Simulation summary

Crystal & Symmetry & System & Functional & Remark & Result & expt. \\
\hline
Bi2SiO5(100) [Cmc2_1] covered by BiOCl(001) [P4/nmm] & - & - & r²SCAN+rVV10 & - & d_min (film–substrate) 2.99 Å; interface dipole -0.375 eV & - \\
MoPt3Zn2 & P4/mmm & - & r²SCAN & - & molybdenum 4d occupation number per atom 5.2; Mo 4d-band center vs. EF (occupied states) -3.03 eV; platinum 5d occupation number per atom 9.1; Pt 5d-band center vs. EF (occupied states) -3.86 eV; zinc 3d occupation number per atom 10; Zn 3d-band center vs. EF (occupied states) -7.53 eV & - \\
BeSe(110) [F-43m] covered by Hf2Ge(112) [I4/mcm] & - & - & r²SCAN+rVV10 & - & d_min (film–substrate) 2.27 Å; interface dipole -1.72 eV & - \\
LiYS2 & #166 & mobile electrons & r²SCAN + spin-orbit coupling & - & thermoelectric power (TEP) at 600 K with doping of 1e+18 per cubic centimetre -612 μV K⁻¹; thermoelectric power (TEP) at 600 K with doping of 1e+19 per cubic centimetre -414 μV K⁻¹; thermoelectric power (TEP) at 600 K with doping of 1e+20 per cubic centimetre -223 μV K⁻¹; thermoelectric power (TEP) at 600 K with doping of 1e+21 per cubic centimetre -75 μV K⁻¹ & - \\
La2ScAlO & #123 & - & r²SCAN & - & principal EFG component Vzz at the O site -1.26 ×10²¹ V/m²; EFG asymmetry parameter η at the O site 0.00; magnitude of CQ(O) 0.777 MHz; O NQR frequency ν_NQR (highest line) 0.233 MHz & - \\
YTeS & #63 & - & r²SCAN+rVV10 & - & ρ_calc 4.74 g/cm3; energy above the convex hull of competing phases 102 meV atom⁻¹; cohesive energy (E_coh) 5.03 eV per atom; N(EF) 0.16 per eV per atom & - \\
AgNb2Se2S4 & C2/m & - & r²SCAN+rVV10 & - & enthalpy of formation -0.76 eV per atom & - \\
Ga2Te5 & I4/m & (110) surface, ending in half a plane of Te over Te and Te, from the bulk band edges & HSE06 & - & surface electron affinity χ 3.87 eV & - \\
Ca3SeSiC2 & #65 & - & PBEsol & - & max. Γ phonon freq. (computed cell) 1094 cm-1 & - \\
Zr2Ta3Cr & R-3m & +1.2% uniaxial strain along [1-100] & PBEsol & - & V/N 18.5 Å3/atom & - \\
Cs2SnCl4IBr & #107 & - & PBEsol & - & average electron effective mass 0.42 mₑ & - \\
C15b Laves phase CaMgNi4 & - & - & PBEsol+DMFT & - & computed bandgap 0.00 eV & - \\
Sr2Ir3PtSb4 & #115 & - & r²SCAN & - & Bader volume averaged over Sr sites 18.5 Å3; Bader volume averaged over Ir sites 25.3 Å3; Bader volume averaged over Pt sites 24.3 Å3; Bader volume averaged over Sb sites 21.9 Å3 & - \\
GaGe2SbTe6 & #146 & temperature: 600, bands: hse06, carriers: holes, doping: 19 & strained cells' levels (r²SCAN, without spin-orbit coupling) & - & DP constant for holes 2.2 eV & - \\
VIr on ZnO(000-1) & - & - & r²SCAN with HSE06 band edges & this method failed its lab check & n-type Schottky barrier 0.18 eV; p-type Schottky barrier 2.32 eV & - \\
HfTiTa4 & F-43m & - & PBEsol & - & min. optical phonon freq. at Γ (imag. as negative) 25.74 cm-1 & - \\
BaMg2Pb2 & #129 & - & HSE06 + spin-orbit coupling & - & undoped electrical conductivity over relaxation time at 300 K 250 ×10¹⁸ per Ω m s; undoped electrical conductivity over relaxation time at 600 K 240 ×10¹⁸ per Ω m s; undoped electrical conductivity over relaxation time at 900 K 230 ×10¹⁸ per Ω m s & - \\
HfTi3Al2C2 & P3m1 & Zr substituting for Ti (site 3 of 3), 1 in 12 & MACE-MPA-0 (machine-learned potential) & - & energy of substitution 0.22 eV & - \\
HgGaAlTe4 & #82 & - & r²SCAN+rVV10 shifted to the HSE06 gap & - & computed offset of the absorption onset above the band gap 0.06 eV; direct-transition absorption onset at α = 10 × 10⁴ cm⁻¹ 2.58 eV; coefficient of direct absorption for 589 nm light 2.2 per μm; ideal solar cell efficiency for a 0.5 μm thick absorber with direct absorption only 22.1 % & - \\
NiH10As4O16 & P-1 & - & r²SCAN+U+rVV10 & - & V/N 10.1 Å3/atom & - \\
rhombohedral YOF & #166 & interstitial Y (Y_{i}) & r²SCAN with HSE06 band edges & further charges may be stable & zero-phonon energy for hole capture at a centre of charge +2 4.20 eV; relaxation energy E_rel (hole capture, initial charge +2) 0.97 eV; avg. phonon energy (h⁺ capture at q = +2) 60 meV; lower bound on the Huang–Rhys factor S for hole capture in charge state +2 16.2; classical activation energy for non-radiative capture of a hole by the defect with charge +2 2.69 eV; free-to-bound emission peak (radiative hole capture, initial q = +2) 3.23 eV & - \\
TaNb2W2 & #63 & - & r²SCAN & - & DOS at EF with SOC 0.88 per eV per atom; atomisation energy per atom including spin-orbit effects 7.13 eV per atom & - \\
C2H2O4Pb & #19 & - & HSE06 & - & electronic part of the relative permittivity (εel) 3.23; refraction index 1.80; Δn 0.064; sub-bandgap reflectance 0.081; electronic contribution to the polarizability 10.5 Å³ per formula unit & - \\
alpha-SrSiO3 & C2/c & - & HSE06, of the electrons alone, at long wavelengths & - & Δn 0.035; refraction index 1.598 & refractive index 1.599 (at 589 nm, least principal value) \\